DFT results

DFT-r2SCAN predicts that SnInLa4N (Cmcm, no. 63) has an interband ε2 (0.5 eV) of 28, an interband ε2 (0.75 eV) of 31, an interband ε2 (1 eV) of 29, an interband ε2 (1.25 eV) of 21, an interband ε2 (1.5 eV) of 17 and an interband ε2 (2 eV) of 13.

DFT-r2SCAN gives Pt2RhNi3 (P4/mmm, no. 123) an interband ε2 (3 eV) of 13 and an interband ε2 (5 eV) of 5.0.

DFT-r2SCAN gives Al8ZrC7 (R-3m, no. 166) an interband ε2 (3 eV) of 4.1 and an interband ε2 (5 eV) of 9.2.

DFT-r2SCAN predicts that TiPt4In (Cmcm) has an interband ε2 (0.5 eV) of 30, an interband ε2 (0.75 eV) of 31, an interband ε2 (1 eV) of 35, an interband ε2 (1.25 eV) of 39, an interband ε2 (1.5 eV) of 37 and an interband ε2 (2 eV) of 33.

DFT-r2SCAN predicts that IrMgTb4 (F-43m, no. 216) has an interband ε2 (3 eV) of 11 and an interband ε2 (5 eV) of 5.5.

r²SCAN+rVV10 predicts that Ba2SrPd4Bi3 (P-4m2) has an interband ε2 (0.5 eV) of 46, an interband ε2 (0.75 eV) of 27, an interband ε2 (1 eV) of 17, an interband ε2 (1.25 eV) of 12, an interband ε2 (1.5 eV) of 19 and an interband ε2 (2 eV) of 11.

DFT-r2SCAN predicts that AuPtCa6 (Amm2, no. 38) has an interband ε2 (0.5 eV) of 68, an interband ε2 (0.75 eV) of 44, an interband ε2 (1 eV) of 34, an interband ε2 (1.25 eV) of 18, an interband ε2 (1.5 eV) of 11 and an interband ε2 (2 eV) of 7.6.

DFT-r2SCAN predicts that Ca3Cu2Sn3 (C2/m) has an interband ε2 (0.5 eV) of 54, an interband ε2 (0.75 eV) of 50, an interband ε2 (1 eV) of 40, an interband ε2 (1.25 eV) of 23, an interband ε2 (1.5 eV) of 20 and an interband ε2 (2 eV) of 13.

DFT-r2SCAN predicts that AgIr4Sc5 (P4/mmm, no. 123) has an interband ε2 (3 eV) of 7.5 and an interband ε2 (5 eV) of 17.

DFT-r2SCAN predicts that IrRh5Sc2 (Pbam, no. 55) has an interband ε2 (3 eV) of 13 and an interband ε2 (5 eV) of 9.8.

r²SCAN+rVV10 predicts that RhLa2Se (Cmcm, no. 63) has an interband ε2 (3 eV) of 11 and an interband ε2 (5 eV) of 9.8.

DFT-r2SCAN gives Ag6YO8Cl (Fm-3m, no. 225) an interband ε2 (3 eV) of 7.6 and an interband ε2 (5 eV) of 1.7.

DFT-r2SCAN predicts that AlMn5Cr4 (P4/mmm, no. 123) has an interband ε2 (3 eV) of 16 and an interband ε2 (5 eV) of 10.

DFT-r2SCAN predicts that AuLa4GeO (Cmcm, no. 63) has an interband ε2 (3 eV) of 9.2 and an interband ε2 (5 eV) of 6.6.

DFT-r2SCAN gives Ba2MgAu4Si3 (P-4m2) an interband ε2 (3 eV) of 11 and an interband ε2 (5 eV) of 5.9.

DFT-r2SCAN gives Au12Pt5Ba2 (R-3m, no. 166) an interband ε2 (0.5 eV) of 54, an interband ε2 (0.75 eV) of 32, an interband ε2 (1 eV) of 24, an interband ε2 (1.25 eV) of 23, an interband ε2 (1.5 eV) of 26 and an interband ε2 (2 eV) of 18.